Calculated properties

Compound; Symmetry; Method; Result
AlCdSiN₃; P2₁; SevenNet-0 (machine-learned potential); "unit-cell volume (12 atoms) 139.1 Å³; volume per atom 11.59 Å³"
AlIn₃P₃As; R3m; LDA; volume of the unit cell (hexagonal axes, 24 atoms) 581.9 Å³
Bi₂CaSrBa₂; P4̄m2; r2SCAN; "unit-cell volume 247.6 Å³; number of formula units Z 1"
IrAuS₂; R3̄m; optB88-vdW; "conventional cell volume (hexagonal axes) 235.9 Å³; number of formula units Z 3"
VTh₂S₅; C2/c; r2SCAN; cell volume V (32 atoms) 694.4 Å³
GeS; Cmcm; HSE06+D3(BJ); unit cell volume (8 atoms) 184.7 Å³
In₂RaPo₄; I422; r2SCAN+rVV10; "unit cell volume (14 atoms) 576.8 Å³; volume per atom 41.20 Å³"
Ag₄Mg₂Ca; I4/mmm; r2SCAN; conventional cell volume (14 atoms) 284.0 Å³
C36H24N6O8S4Zn2; P-1; r2SCAN+rVV10; "cell volume 895.2 Å³; number of formula units Z 1; volume per atom 11.19 Å³"
Rh₈V; I4/mmm; PBEsol; conventional cell volume (18 atoms) 241.1 Å³
Au₄ScY; C2/m; SG4; volume of the unit cell (12 atoms) 227.8 Å³
NbW3Si8; Cmmm; MACE-MPA-0 (machine-learned potential); unit cell volume (Z = 2) 328.4 Å³